First-principles data

## MnV2P3O12 [No. 15]
HSE06 results
calculated bandgap Eg for a single spin orientation: 4.34 eV

## AgRa2O3 [No. 71]
r2SCAN results
calculated band gap Eg: 0.00 eV

## MgCs2Cl4 [No. 139], (001) slab, film thickness 8.4 Å
MS-PBEl results
specific surface energy: 0.05 J/m^2

## ZnPt2Co [No. 99]
LDA results
calculated band gap Eg: 0.00 eV

## Ag3ZnF6 [P21/c]
r2SCAN results
shear modulus μ: 15.0 GPa
elastic modulus: 42.1 GPa
Poisson's coefficient ν: 0.40
mass per unit volume: 6.16 g/cc
incompressibility K: 71.0 GPa
AU: 1.5

## CdSrRb2As2 [No. 115]
WC results
calculated lowest direct bandgap: 0.475 eV

## AuNiSc2 [No. 123]
r2SCAN results
reflectivity (450 nm): 34 %
reflectivity (550 nm): 33 %
reflectivity (633 nm): 38 %
reflectivity (650 nm): 40 %

## LiCo(CO3)2·4H2O [Cc]
r²SCAN+U+rVV10 results
abs(CQ) for Co: 12.2 MHz
highest ν_NQR(Co): 2.49 MHz

## Ga2Cu2SeS3 [No. 5], hole transport
r²SCAN + spin-orbit coupling results
remark: The undoped crystal's own electrons and holes change the coefficient by 10 μV/K or more up to 10¹⁸ per cm³ at 900 K, and the second set's often at heavier doping and lower temperature too. Those values hang on the gap, and on giving electrons and holes the same relaxation time. r2SCAN usually makes a gap too narrow. HSE06 gives these bands a gap of 1.93 eV
300 K Seebeck coefficient when doped to 1e+18 carriers per cubic centimeter: 497 uV/K
300 K Seebeck coefficient when doped to 1e+19 carriers per cubic centimeter: 306 uV/K
300 K Seebeck coefficient when doped to 1e+20 carriers per cubic centimeter: 155 uV/K
300 K Seebeck coefficient when doped to 1e+21 carriers per cubic centimeter: 75 uV/K

## Ba3Au4Sb4 [Immm]
r²SCAN+rVV10 results
imaginary dielectric function ε2 (interband only) at 3 eV: 11
imaginary dielectric function ε2 (interband only) at 5 eV: 7.0

## BaY2GeN4 [Cmcm]
r²SCAN shifted to the HSE06 gap results
n∞: 2.47
ε_inf: 6.09
589 nm refractive index: 2.63
static electronic birefringence: 0.068
birefringence Δn at 589 nm: 0.111
energy at which direct absorption first reaches 1 per micrometre: 2.30 eV

## Ti4ScN6 [No. 63]
r2SCAN results
CIELAB lightness L*: 64
a* (CIELAB colour): -2
CIELAB b* (+ yellow, − blue): -8
C*ab: 8

## AlLiK2P2 [No. 72], H in an interstitial position, in the growth limit that most favours this defect
r²SCAN with HSE06 band edges results
E_f(q = +1, EF = E_VBM): 0.29 eV
E_f(q = -1, EF = E_VBM): 3.16 eV

## Zn2HgSe3 [No. 9]
PET-OMat-S (machine-learned potential) results
bulk modulus: 50 GPa

## Ni2Sr2SiGe5 [No. 38]
PBEsol results
E_form: -0.52 eV/atom

## K2LiTiAs2 [Ibam]
r²SCAN+rVV10 results
CBM effective mass: 1.50 m₀

## Rb2CoVS4 [Fddd]
r²SCAN+rVV10 shifted to the HSE06 gap results
refractive index at 589 nm for light polarized along a: 2.52
RI at 589 nm (along b): 2.24
refractive index at 589 nm for light polarized along c: 2.14

## GaCuTa4 [No. 124], W dopant on a Ta site, 1 of 16 replaced
r2SCAN results
energy of substitution: 0.60 eV

## Cu7BaK3S6 [No. 12]
r²SCAN + spin-orbit coupling results
remark: The undoped crystal's own electrons and holes change the coefficient by 10 μV/K or more up to 10¹⁸ per cm³ at 300 K, up to 10¹⁹ at 600 K and up to 10²⁰ at 900 K, and the second set's often at heavier doping and lower temperature too. Those values, of which some even have their sign reversed, hang on the gap, and on giving electrons and holes the same relaxation time. r2SCAN usually makes a gap too narrow. HSE06 gives these bands a gap of 1.12 eV
undoped σ/τ along the least conducting axis at 300 K: 0.00061 ×10¹⁸ per Ω m s
undoped σ/τ along the least conducting axis at 600 K: 0.029 ×10¹⁸ per Ω m s
undoped σ/τ along the least conducting axis at 900 K: 0.13 ×10¹⁸ per Ω m s

## tetragonal Bi2O2Te (103) on a tetragonal BaTiO3 (210) substrate
r²SCAN+rVV10 with HSE06 band edges results
ΔEv (Bi2O2Te relative to BaTiO3): 2.25 eV
ΔEc (Bi2O2Te relative to BaTiO3): -0.832 eV

## V3SCl7 [No. 8]
r²SCAN+U+rVV10 results
in-plane me*: 22 m₀
electron DOS effective mass: 14 m₀
conduction band effective density of states Nc at 300 K: 1.2e+21 cm^-3
ΔE to next CB (same spin): 0.00 eV
hole effective mass mh*: 8.2 m₀
in-plane hole mass: 5.8 m₀

## Mn2CsP2 [No. 139]
r2SCAN results
principal component of the electric field gradient at the cesium site: -6.22 ×10²¹ V/m²
EFG asymmetry (Cs): 0.00
abs(CQ) for Cs: 0.516 MHz
highest ν_NQR(Cs): 0.111 MHz
principal component of the electric field gradient at the manganese site: 5.00 ×10²¹ V/m²
EFG asymmetry (Mn): 0.00

## hcp Ag
r2SCAN results
mean linear expansion coefficient α at 100 K: 17.0 10⁻⁶/K
mean linear expansion coefficient α at 200 K: 19.7 10⁻⁶/K
mean linear expansion coefficient α at 300 K: 20.0 10⁻⁶/K
mean linear expansion coefficient α at 400 K: 20.0 10⁻⁶/K
mean linear expansion coefficient α at 500 K: 21.0 10⁻⁶/K
mean linear expansion coefficient α at 700 K: 21.0 10⁻⁶/K
experiment: Ag (Fm-3m): linear thermal expansion coefficient 19.3 10⁻⁶/K (273 to 373 K)

## C15H15CuNO5 [No. 4]
HSE06 results
calculated band gap Eg: 3.39 eV